Simulation summary

RbAuNpS3 (Cmcm) by r2SCAN+rVV10 => m_e* (DOS) 6.5 m0, N_C (300 K) 4.2e+20 cm^-3, CB1–CB2 separation within the CBM spin channel 0.00 eV, separation between E_c↑ and E_c↓ 0.76 eV, effective mass of a hole (m*_h) 2.4 m0, m*_DOS,h 2.1 m0
Ba4S2SeTe (P2/m) by r2SCAN+rVV10 => m_e* (DOS) 0.92 m0, N_C (300 K) 2.2e+19 cm^-3, splitting between the lowest and second-lowest conduction bands 0.01 eV, effective mass of a hole (m*_h) 0.80 m0, m*_DOS,h 0.99 m0, effective density of states in the valence band at 300 K 2.5e+19 cm^-3
Cl5Cs2IrO (Cmcm) by r2SCAN+rVV10 => m_e* (DOS) 21 m0, N_C (300 K) 2.5e+21 cm^-3, CB1–CB2 separation within the CBM spin channel 0.00 eV, effective mass of a hole (m*_h) 17 m0, m*_DOS,h 13 m0, effective density of states in the valence band at 300 K 1.2e+21 cm^-3
SrLaMnNbO6 (Pc) by r2SCAN+U => m_e* (DOS) 3.7 m0, N_C (300 K) 1.8e+20 cm^-3, CB1–CB2 separation within the CBM spin channel 0.01 eV, effective mass of a hole (m*_h) 7.1 m0, m*_DOS,h 9.4 m0, effective density of states in the valence band at 300 K 7.2e+20 cm^-3
Sr3TeO6 (R-3) by r2SCAN => m_e* (DOS) 0.53 m0, N_C (300 K) 9.6e+18 cm^-3, splitting between the lowest and second-lowest conduction bands 0.96 eV, effective mass of a hole (m*_h) 4.5 m0, m*_DOS,h 10 m0, effective density of states in the valence band at 300 K 8.1e+20 cm^-3
ekanite (Ca2O20Si8Th) by r2SCAN => m_e* (DOS) 0.54 m0, N_C (300 K) 1e+19 cm^-3, splitting between the lowest and second-lowest conduction bands 1.00 eV, effective mass of a hole (m*_h) 6.4 m0, m*_DOS,h 14 m0, effective density of states in the valence band at 300 K 1.3e+21 cm^-3
CsF6Ir (P-1) by r2SCAN => m_e* (DOS) 38 m0, N_C (300 K) 5.8e+21 cm^-3, CB1–CB2 separation within the CBM spin channel 0.00 eV, m*_DOS,h 22 m0, effective density of states in the valence band at 300 K 2.7e+21 cm^-3, splitting between the top valence band and the next same-spin band 0.00 eV
O3PtRa (P63mc) by r2SCAN => m_e* (DOS) 6.2 m0, N_C (300 K) 3.9e+20 cm^-3, splitting between the lowest and second-lowest conduction bands 0.00 eV, effective mass of a hole (m*_h) 3.2 m0, m*_DOS,h 12 m0, effective density of states in the valence band at 300 K 1e+21 cm^-3
Cu2F5Li (Cmcm) by r2SCAN => m_e* (DOS) 7.4 m0, N_C (300 K) 5e+20 cm^-3, CB1–CB2 separation within the CBM spin channel 0.00 eV, m*_DOS,h 29 m0, effective density of states in the valence band at 300 K 3.9e+21 cm^-3, splitting between the top valence band and the next same-spin band 0.00 eV
As2Ca2Zn (Cmc21) by r2SCAN => m_e* (DOS) 0.54 m0, N_C (300 K) 9.9e+18 cm^-3, splitting between the lowest and second-lowest conduction bands 0.52 eV, effective mass of a hole (m*_h) 0.52 m0, m*_DOS,h 0.64 m0, effective density of states in the valence band at 300 K 1.3e+19 cm^-3
NaO6Si2Tb (P21/c) by r2SCAN => m_e* (DOS) 0.50 m0, N_C (300 K) 8.8e+18 cm^-3, splitting between the lowest and second-lowest conduction bands 0.66 eV, effective mass of a hole (m*_h) 6.4 m0, m*_DOS,h 11 m0, effective density of states in the valence band at 300 K 9.1e+20 cm^-3
C10H9ClN2O6 (P-1) by r2SCAN+rVV10 => m_e* (DOS) 14 m0, N_C (300 K) 1.3e+21 cm^-3, splitting between the lowest and second-lowest conduction bands 0.00 eV, effective mass of a hole (m*_h) 5.3 m0, m*_DOS,h 7.1 m0, effective density of states in the valence band at 300 K 4.7e+20 cm^-3
Cl6Fr2RbYb (Fm-3m) by r2SCAN+rVV10 => m_e* (DOS) 8.0 m0, N_C (300 K) 5.6e+20 cm^-3, CB1–CB2 separation within the CBM spin channel 4.49 eV, separation between E_c↑ and E_c↓ 4.56 eV, effective mass of a hole (m*_h) 7.8 m0, m*_DOS,h 5.2 m0
C12H14O7 (P21) by r2SCAN+rVV10 => m_e* (DOS) 19 m0, N_C (300 K) 2.1e+21 cm^-3, splitting between the lowest and second-lowest conduction bands 0.00 eV, effective mass of a hole (m*_h) 20 m0, m*_DOS,h 16 m0, effective density of states in the valence band at 300 K 1.6e+21 cm^-3
ClF3 (chlorine trifluoride) (Pnma) by r2SCAN+rVV10 => m_e* (DOS) 12 m0, N_C (300 K) 1e+21 cm^-3, splitting between the lowest and second-lowest conduction bands 0.00 eV, effective mass of a hole (m*_h) 6.0 m0, m*_DOS,h 12 m0, effective density of states in the valence band at 300 K 1.1e+21 cm^-3
AgRbTe2Zn (Cmme) by r2SCAN+rVV10 => m_e* (DOS) 1.5 m0, N_C (300 K) 4.7e+19 cm^-3, splitting between the lowest and second-lowest conduction bands 0.69 eV, effective mass of a hole (m*_h) 0.73 m0, m*_DOS,h 1.3 m0, effective density of states in the valence band at 300 K 3.8e+19 cm^-3
CoO8Sr4Ta (Cmmm) by r2SCAN+U => m_e* (DOS) 2.1 m0, N_C (300 K) 7.5e+19 cm^-3, splitting between the lowest and second-lowest conduction bands 0.35 eV, effective mass of a hole (m*_h) 1.9 m0, m*_DOS,h 3.2 m0, effective density of states in the valence band at 300 K 1.4e+20 cm^-3
CrCu2InO4 (P-3m1) by r2SCAN+U => m_e* (DOS) 0.35 m0, N_C (300 K) 5.2e+18 cm^-3, CB1–CB2 separation within the CBM spin channel 1.92 eV, separation between E_c↑ and E_c↓ 0.14 eV, effective mass of a hole (m*_h) 2.8 m0, m*_DOS,h 8.8 m0
Gd2S3-type scandium oxide by r2SCAN => m_e* (DOS) 0.86 m0, N_C (300 K) 2e+19 cm^-3, splitting between the lowest and second-lowest conduction bands 0.46 eV, effective mass of a hole (m*_h) 1.6 m0, m*_DOS,h 3.4 m0, effective density of states in the valence band at 300 K 1.6e+20 cm^-3
C13H10N4 (Cc) by r2SCAN+rVV10 => m_e* (DOS) 5.0 m0, N_C (300 K) 2.8e+20 cm^-3, splitting between the lowest and second-lowest conduction bands 0.13 eV, effective mass of a hole (m*_h) 2.5 m0, m*_DOS,h 5.4 m0, effective density of states in the valence band at 300 K 3.2e+20 cm^-3
AuSbSr2 (Fm-3m) by r2SCAN+rVV10 => m_e* (DOS) 1.2 m0, N_C (300 K) 3.5e+19 cm^-3, splitting between the lowest and second-lowest conduction bands 0.88 eV, effective mass of a hole (m*_h) 0.19 m0, m*_DOS,h 0.98 m0, effective density of states in the valence band at 300 K 2.4e+19 cm^-3
O12TiV7 (P1) by r2SCAN+U => m_e* (DOS) 13 m0, N_C (300 K) 1.2e+21 cm^-3, CB1–CB2 separation within the CBM spin channel 0.04 eV, effective mass of a hole (m*_h) 2.8 m0, m*_DOS,h 6.1 m0, effective density of states in the valence band at 300 K 3.8e+20 cm^-3
Ba2BiS5Sb (Cmc21) by r2SCAN+rVV10 => m_e* (DOS) 0.60 m0, N_C (300 K) 1.2e+19 cm^-3, splitting between the lowest and second-lowest conduction bands 0.16 eV, effective mass of a hole (m*_h) 0.74 m0, m*_DOS,h 1.7 m0, effective density of states in the valence band at 300 K 5.8e+19 cm^-3
Cl6PaRb (R-3m) by r2SCAN+rVV10 => m_e* (DOS) 32 m0, N_C (300 K) 4.5e+21 cm^-3, splitting between the lowest and second-lowest conduction bands 0.24 eV, effective mass of a hole (m*_h) 1.7 m0, m*_DOS,h 1.7 m0, effective density of states in the valence band at 300 K 5.7e+19 cm^-3